[r2SCAN+rVV10] LiYSc₂Te₄ in I4/mmm: shear modulus = 35 GPa, Young's modulus = 87 GPa
[r²SCAN] BaAg₂PbF₈ in I-4: electron density of states mass = 0.58 m_e, effective density of conduction states at 300 K = 1.1e+19 per cm³, distance to the next conduction band = 3.59 eV, hole mass = 7.6 m_e, hole density of states mass = 8.6 m_e, effective density of valence states at 300 K = 6.3e+20 per cm³
[r2SCAN+rVV10 shifted to the HSE06 gap] Rb₂KScBr₆ in C2/m: refractive index at long wavelengths = 1.72, electronic permittivity = 2.97, refractive index at 589 nm = 1.76, birefringence at long wavelengths = 0.009, birefringence at 589 nm = 0.009, Abbe number = 27
[r²SCAN] Cs3PuF7 in Cm: sizes of spin moments (with spin-orbit coupling, Pu) = 3.36 μB, net spin moment (with spin-orbit coupling) = 3.84 μB per formula unit
[r²SCAN] beta-Y2Si2O7 in C2/m: rms displacement at 298 K (O, a) = 0.083 Å, rms displacement at 298 K (O, b) = 0.098 Å, rms displacement at 298 K (O, c) = 0.089 Å
[r²SCAN] Gd(SO₄)(OH) in P2₁/c, (001)-oriented surface, O-terminated, with H, 2 O and S beneath, from the bulk band edges: surface electron affinity = 3.61 eV
[r²SCAN] Nb2Ir2InSb in I-42d: mean electron effective mass = 0.34 electron masses
[PBE0] baddeleyite (ZrO₂), Hf replacing Zr complexed with Mg replacing Zr: transition level above valence band (0/-2) = 1.73 eV
[HSE06] CdF₂·2H₂O in I-4m2: calculated least direct gap = 6.21 eV
[HSE06 with spin–orbit coupling] AgBi₄F₁₃ in I-4, n-type conduction (remark: The electrons are so heavy that they may hop rather than move in bands, which the calculation assumes): Seebeck coefficient at 900 K (doping 1e+18 per cm³) = -812 μV/K, Seebeck coefficient at 900 K (doping 1e+19 per cm³) = -614 μV/K, Seebeck coefficient at 900 K (doping 1e+20 per cm³) = -415 μV/K, Seebeck coefficient at 900 K (doping 1e+21 per cm³) = -214 μV/K
[HSE06] Bi₂MgO₆ in P-31m: formation energy = -1.03 eV per atom
[r2SCAN with HSE06 band edges] BaSr3F8 in Pm-3m, S on F's site (remark: further charges may be stable): emission width at 300 K (hole capture at charge -1) = 0.60 eV
[r2SCAN+rVV10] tetragonal CdGeAs₂ (100)/orthorhombic CsPbBr₃ (010) interface: work of separation = 0.428 J/m², shortest distance across = 2.40 Å, interface dipole = -0.891 eV
[GGA-PBEsol] WRh₂Co in Ama2, neutral W-on-Co antisite defect, 32-atom cell: mean outward shift of the defect site's first shell of neighbours = 0.038 Å, largest shift of a host atom = 0.056 Å
[r²SCAN] La₄YS₅ in I4/m: volume = 24.6 Å³ per atom
[r2SCAN+U] CuZnMo₂O₈ in P1: other spins edge below the valence band top = 0.21 eV, other spins edge above the conduction band bottom = 1.62 eV